Calculated properties

[r²SCAN+rVV10] VSn3Se8 (P2/m) (remark: another spin order may be lower): total spin moment = 1.07 μB per formula unit
[HSE06+D3] cadmium telluride (CdTe) (Pbca, orthorhombic): net magnetic moment = 0.00 μB/formula unit
[r²SCAN] TaTiCN (P-6m2) (remark: another spin order may be lower): total spin moment = 0.75 μB/formula unit
[PBEsol] HfMnPb2Si2 (C2/m) (remark: another spin order may be lower): net moment = 3.36 μB/formula unit
[WC] RuNiCoAl2 (I4mm, tetragonal) (remark: another spin order may be lower): total spin moment per formula unit = 2.32 μB
[r²SCAN] Li3VO4 (Pmn21): magnetic moment = 0.00 μB/formula unit
[PBE] Fe5Co2MnNi2 (P4/mmm, tetragonal) (remark: another spin order may be lower): magnetic moment per formula unit = 18.82 μB
[r²SCAN] Ti3Cu (Pm-3n) (remark: the magnetic order is undecided): net moment = 0.00 μB/formula unit
[r²SCAN] ScHf3N (Pmn21): magnetic moment per formula unit = 0.00 μB
[r²SCAN] AgMnSnO4 (Pmc21): total spin moment = 0.00 μB/formula unit
[r²SCAN+U] BaMnO2Br (Cmcm): magnetic moment per formula unit = 0.00 μB
[r²SCAN+D4] Cd2SbBr2 (P21/c): total magnetic moment = 0.00 μB/formula unit